perovskite F3MnNa was studied in r2SCAN+U, where its entropy of lattice vibrations at 50 K equals 11.5 J/(mol K), its entropy of lattice vibrations at 100 K equals 40.5 J/(mol K), its entropy of lattice vibrations at 200 K equals 96.5 J/(mol K), its entropy of lattice vibrations at 298 K equals 138.5 J/(mol K), its entropy of lattice vibrations at 600 K equals 220.5 J/(mol K) and its entropy of lattice vibrations at 1000 K equals 283.0 J/(mol K).
H7LaMg2 (P41212) was studied in r2SCAN, where its entropy of lattice vibrations at 50 K equals 7 J/(mol K), its entropy of lattice vibrations at 100 K equals 27 J/(mol K), its entropy of lattice vibrations at 200 K equals 69 J/(mol K), its entropy of lattice vibrations at 298 K equals 107 J/(mol K), its entropy of lattice vibrations at 600 K equals 212 J/(mol K) and its entropy of lattice vibrations at 1000 K equals 318 J/(mol K).
Li3N4Sr2Ta (Pnnm) was studied in r2SCAN, where its entropy of lattice vibrations at 50 K equals 17 J/(mol K), its entropy of lattice vibrations at 100 K equals 56 J/(mol K), its entropy of lattice vibrations at 200 K equals 138 J/(mol K), its entropy of lattice vibrations at 298 K equals 208 J/(mol K), its entropy of lattice vibrations at 600 K equals 358 J/(mol K) and its entropy of lattice vibrations at 1000 K equals 480 J/(mol K).
HfLa2O5 (Pnma) was studied in r2SCAN, where its entropy of lattice vibrations at 50 K equals 20.0 J/(mol K), its entropy of lattice vibrations at 100 K equals 59.2 J/(mol K), its entropy of lattice vibrations at 200 K equals 135.2 J/(mol K), its entropy of lattice vibrations at 298 K equals 196.0 J/(mol K), its entropy of lattice vibrations at 600 K equals 321.6 J/(mol K) and its entropy of lattice vibrations at 1000 K equals 420.0 J/(mol K).
Within r2SCAN+rVV10, In3AlSb4 (I-42m) is found to have an entropy of lattice vibrations at 50 K of 60.0 J/(mol K), an entropy of lattice vibrations at 100 K of 138.4 J/(mol K), an entropy of lattice vibrations at 200 K of 252.0 J/(mol K), an entropy of lattice vibrations at 298 K of 326.4 J/(mol K), an entropy of lattice vibrations at 600 K of 462.4 J/(mol K) and an entropy of lattice vibrations at 1000 K of 563.2 J/(mol K).
Fe2(C2O4)(HPO4)2·2H2O (P-1) was studied in r2SCAN+U+rVV10, where its entropy of lattice vibrations at 50 K equals 23 J/(mol K), its entropy of lattice vibrations at 100 K equals 83 J/(mol K), its entropy of lattice vibrations at 200 K equals 221 J/(mol K), its entropy of lattice vibrations at 298 K equals 346 J/(mol K), its entropy of lattice vibrations at 600 K equals 645 J/(mol K) and its entropy of lattice vibrations at 1000 K equals 915 J/(mol K).
double perovskite LiO6ReSr2 (I4/m) was studied in r2SCAN, where its entropy of lattice vibrations at 50 K equals 23 J/(mol K), its entropy of lattice vibrations at 100 K equals 70 J/(mol K), its entropy of lattice vibrations at 200 K equals 159 J/(mol K), its entropy of lattice vibrations at 298 K equals 230 J/(mol K), its entropy of lattice vibrations at 600 K equals 382 J/(mol K) and its entropy of lattice vibrations at 1000 K equals 503 J/(mol K).
Within r2SCAN+rVV10, Bi3Sc4Te (Cmmm) is found to have an entropy of lattice vibrations at 50 K of 47.2 J/(mol K), an entropy of lattice vibrations at 100 K of 126.4 J/(mol K), an entropy of lattice vibrations at 200 K of 242.4 J/(mol K), an entropy of lattice vibrations at 298 K of 317.6 J/(mol K), an entropy of lattice vibrations at 600 K of 454.4 J/(mol K) and an entropy of lattice vibrations at 1000 K of 555.2 J/(mol K).
Within r2SCAN, NdOPZn (R-3m) is found to have an entropy of lattice vibrations at 50 K of 9.2 J/(mol K), an entropy of lattice vibrations at 100 K of 32.8 J/(mol K), an entropy of lattice vibrations at 200 K of 77.2 J/(mol K), an entropy of lattice vibrations at 298 K of 110.4 J/(mol K), an entropy of lattice vibrations at 600 K of 175.6 J/(mol K) and an entropy of lattice vibrations at 1000 K of 225.2 J/(mol K).
Within r2SCAN, Dy3O7Re (C2221) is found to have an entropy of lattice vibrations at 50 K of 20 J/(mol K), an entropy of lattice vibrations at 100 K of 68 J/(mol K), an entropy of lattice vibrations at 200 K of 163 J/(mol K), an entropy of lattice vibrations at 298 K of 242 J/(mol K), an entropy of lattice vibrations at 600 K of 409 J/(mol K) and an entropy of lattice vibrations at 1000 K of 543 J/(mol K).
Within r2SCAN, GaLi3O5Si (Pna21) is found to have an entropy of lattice vibrations at 50 K of 5 J/(mol K), an entropy of lattice vibrations at 100 K of 24 J/(mol K), an entropy of lattice vibrations at 200 K of 83 J/(mol K), an entropy of lattice vibrations at 298 K of 141 J/(mol K), an entropy of lattice vibrations at 600 K of 280 J/(mol K) and an entropy of lattice vibrations at 1000 K of 398 J/(mol K).
Ba2GdNbO6 double perovskite (I4/m) was studied in r2SCAN, where its entropy of lattice vibrations at 50 K equals 29 J/(mol K), its entropy of lattice vibrations at 100 K equals 89 J/(mol K), its entropy of lattice vibrations at 200 K equals 193 J/(mol K), its entropy of lattice vibrations at 298 K equals 271 J/(mol K), its entropy of lattice vibrations at 600 K equals 430 J/(mol K) and its entropy of lattice vibrations at 1000 K equals 553 J/(mol K).
O4SrY2 (Fd-3m) was studied in r2SCAN, where its entropy of lattice vibrations at 50 K equals 9.8 J/(mol K), its entropy of lattice vibrations at 100 K equals 37.8 J/(mol K), its entropy of lattice vibrations at 200 K equals 101.5 J/(mol K), its entropy of lattice vibrations at 298 K equals 154.7 J/(mol K), its entropy of lattice vibrations at 600 K equals 265.3 J/(mol K) and its entropy of lattice vibrations at 1000 K equals 351.4 J/(mol K).
Within r2SCAN, Al2Se6Zn3 (R3) is found to have an entropy of lattice vibrations at 50 K of 48 J/(mol K), an entropy of lattice vibrations at 100 K of 135 J/(mol K), an entropy of lattice vibrations at 200 K of 276 J/(mol K), an entropy of lattice vibrations at 298 K of 374 J/(mol K), an entropy of lattice vibrations at 600 K of 558 J/(mol K) and an entropy of lattice vibrations at 1000 K of 696 J/(mol K).
HfZrSi2O8 (I-4m2) was studied in r2SCAN, where its entropy of lattice vibrations at 50 K equals 6 J/(mol K), its entropy of lattice vibrations at 100 K equals 32 J/(mol K), its entropy of lattice vibrations at 200 K equals 107 J/(mol K), its entropy of lattice vibrations at 298 K equals 176 J/(mol K), its entropy of lattice vibrations at 600 K equals 340 J/(mol K) and its entropy of lattice vibrations at 1000 K equals 480 J/(mol K).
AsBiSe2Te (R3m) was studied in r2SCAN+rVV10, where its entropy of lattice vibrations at 50 K equals 39.5 J/(mol K), its entropy of lattice vibrations at 100 K equals 98.0 J/(mol K), its entropy of lattice vibrations at 200 K equals 175.0 J/(mol K), its entropy of lattice vibrations at 298 K equals 223.0 J/(mol K), its entropy of lattice vibrations at 600 K equals 309.0 J/(mol K) and its entropy of lattice vibrations at 1000 K equals 372.5 J/(mol K).
NiRuSbO6 (P-31c) was studied in r2SCAN+U, where its entropy of lattice vibrations at 50 K equals 7.2 J/(mol K), its entropy of lattice vibrations at 100 K equals 32.4 J/(mol K), its entropy of lattice vibrations at 200 K equals 94.5 J/(mol K), its entropy of lattice vibrations at 298 K equals 152.1 J/(mol K), its entropy of lattice vibrations at 600 K equals 283.5 J/(mol K) and its entropy of lattice vibrations at 1000 K equals 392.4 J/(mol K).
Within r2SCAN, GaOPSr (P63mc) is found to have an entropy of lattice vibrations at 50 K of 9.6 J/(mol K), an entropy of lattice vibrations at 100 K of 32.4 J/(mol K), an entropy of lattice vibrations at 200 K of 74.8 J/(mol K), an entropy of lattice vibrations at 298 K of 107.2 J/(mol K), an entropy of lattice vibrations at 600 K of 171.6 J/(mol K) and an entropy of lattice vibrations at 1000 K of 221.6 J/(mol K).
La2O4 (C2/m) was studied in r2SCAN, where its entropy of lattice vibrations at 50 K equals 9.6 J/(mol K), its entropy of lattice vibrations at 100 K equals 37.8 J/(mol K), its entropy of lattice vibrations at 200 K equals 98.4 J/(mol K), its entropy of lattice vibrations at 298 K equals 145.2 J/(mol K), its entropy of lattice vibrations at 600 K equals 239.4 J/(mol K) and its entropy of lattice vibrations at 1000 K equals 313.8 J/(mol K).
BaH2O14P4Si (P-1) was studied in r2SCAN, where its entropy of lattice vibrations at 50 K equals 26 J/(mol K), its entropy of lattice vibrations at 100 K equals 81 J/(mol K), its entropy of lattice vibrations at 200 K equals 202 J/(mol K), its entropy of lattice vibrations at 298 K equals 312 J/(mol K), its entropy of lattice vibrations at 600 K equals 579 J/(mol K) and its entropy of lattice vibrations at 1000 K equals 821 J/(mol K).
Within r2SCAN, F4MgRbTl (I4mm) is found to have an entropy of lattice vibrations at 50 K of 33.6 J/(mol K), an entropy of lattice vibrations at 100 K of 84.0 J/(mol K), an entropy of lattice vibrations at 200 K of 167.3 J/(mol K), an entropy of lattice vibrations at 298 K of 226.8 J/(mol K), an entropy of lattice vibrations at 600 K of 342.3 J/(mol K) and an entropy of lattice vibrations at 1000 K of 429.8 J/(mol K).
Within r2SCAN+rVV10, GaI4Tl (P21/c) is found to have an entropy of lattice vibrations at 50 K of 99.6 J/(mol K), an entropy of lattice vibrations at 100 K of 179.4 J/(mol K), an entropy of lattice vibrations at 200 K of 274.2 J/(mol K), an entropy of lattice vibrations at 298 K of 332.4 J/(mol K), an entropy of lattice vibrations at 600 K of 435.6 J/(mol K) and an entropy of lattice vibrations at 1000 K of 511.8 J/(mol K).
CsPaOS2 (P21/m) was studied in r2SCAN+rVV10, where its entropy of lattice vibrations at 50 K equals 33.0 J/(mol K), its entropy of lattice vibrations at 100 K equals 75.5 J/(mol K), its entropy of lattice vibrations at 200 K equals 140.0 J/(mol K), its entropy of lattice vibrations at 298 K equals 183.5 J/(mol K), its entropy of lattice vibrations at 600 K equals 265.5 J/(mol K) and its entropy of lattice vibrations at 1000 K equals 328.0 J/(mol K).
MnP2S6 (C2) was studied in r2SCAN+rVV10, where its entropy of lattice vibrations at 50 K equals 17.1 J/(mol K), its entropy of lattice vibrations at 100 K equals 61.2 J/(mol K), its entropy of lattice vibrations at 200 K equals 150.3 J/(mol K), its entropy of lattice vibrations at 298 K equals 220.5 J/(mol K), its entropy of lattice vibrations at 600 K equals 362.7 J/(mol K) and its entropy of lattice vibrations at 1000 K equals 474.3 J/(mol K).